Computed values

Q: What does r²SCAN+U give for Ni2FeTaO6 (R3)?
A: The heat capacity at 50 K and constant volume is 21 J/(mol K), the heat capacity at 100 K and constant volume is 72 J/(mol K), the heat capacity at 200 K and constant volume is 151 J/(mol K), the heat capacity at 298 K and constant volume is 192 J/(mol K), the heat capacity at 600 K and constant volume is 232 J/(mol K) and the heat capacity at 1000 K and constant volume is 243 J/(mol K).

Task: estimate the r2SCAN result for L12 Pd3Fe (Pm-3m, cubic).
Answer: heat capacity at 50 K and constant volume 31.2 J/(mol K), heat capacity at 100 K and constant volume 68.8 J/(mol K), heat capacity at 200 K and constant volume 90.0 J/(mol K), heat capacity at 298 K and constant volume 95.2 J/(mol K), heat capacity at 600 K and constant volume 98.8 J/(mol K) and heat capacity at 1000 K and constant volume 99.2 J/(mol K)